DFT results

| formula | symmetry | functional | result |
|---|---|---|---|
| MgCd3Se4 | P-43m | PET-OMAD-S (machine-learned potential) | lowest zone-center optical phonon frequency (negative if imaginary) 37.40 cm-1; mean linear expansion coefficient α at 300 K 3.621 10⁻⁶/K; Grüneisen parameter at 300 K 0.376; Cp at 300 K 190.88 J/(mol K); entropy at 298.15 K 329.04 J/(mol K) |
| Ba2MgB2O6 | R-3m, rhombohedral | r2SCAN meta-GGA | lowest zone-center optical phonon frequency (negative if imaginary) 65.08 cm-1; mean linear expansion coefficient α at 300 K 13.50 10⁻⁶/K; Grüneisen parameter at 300 K 1.588; Cp at 300 K 192.8 J/(mol K); entropy at 298.15 K 211.6 J/(mol K) |
| AgCu2Ga | P-6m2, hexagonal | r2SCAN meta-GGA | lowest zone-center optical phonon frequency (negative if imaginary) 61.88 cm-1; mean linear expansion coefficient α at 300 K 19.78 10⁻⁶/K; linear thermal expansion coefficient perpendicular to the c axis at 300 K 19.95 10⁻⁶/K; linear thermal expansion coefficient parallel to the c axis at 300 K 19.43 10⁻⁶/K; Grüneisen parameter at 300 K 2.500; Cp at 300 K 101.12 J/(mol K) |
| zirconium germanate (ZrGeO4) | I41/a, tetragonal | PET-OMAD-S (machine-learned potential) | lowest zone-center optical phonon frequency (negative if imaginary) 158.4 cm-1; mean linear expansion coefficient α at 300 K 4.936 10⁻⁶/K; Grüneisen parameter at 300 K 1.099; Cp at 300 K 109.50 J/(mol K); entropy at 298.15 K 97.20 J/(mol K) |
| InGa2AlP4 | I-4, tetragonal | r2SCAN meta-GGA | lowest zone-center optical phonon frequency (negative if imaginary) 101.5 cm-1; mean linear expansion coefficient α at 300 K 4.413 10⁻⁶/K; Grüneisen parameter at 300 K 0.662; Cp at 300 K 173.52 J/(mol K); entropy at 298.15 K 204.24 J/(mol K) |
| RhAsSe | P213 | GGA-PBEsol | lowest zone-center optical phonon frequency (negative if imaginary) 122.9 cm-1; mean linear expansion coefficient α at 300 K 6.975 10⁻⁶/K; Grüneisen parameter at 300 K 1.456; Cp at 300 K 69.33 J/(mol K); entropy at 298.15 K 82.77 J/(mol K) |
| SrMg5Bi4 | P-3m1, trigonal | PET-OMAD-S (machine-learned potential) | lowest zone-center optical phonon frequency (negative if imaginary) 34.43 cm-1; mean linear expansion coefficient α at 300 K 22.35 10⁻⁶/K; Grüneisen parameter at 300 K 1.805; Cp at 300 K 248.6 J/(mol K); entropy at 298.15 K 433.4 J/(mol K) |
| NiCu2In | P4/mmm | r2SCAN meta-GGA | lowest zone-center optical phonon frequency (negative if imaginary) 128.0 cm-1; mean linear expansion coefficient α at 300 K 15.89 10⁻⁶/K; Grüneisen parameter at 300 K 2.320; Cp at 300 K 99.76 J/(mol K); entropy at 298.15 K 143.76 J/(mol K) |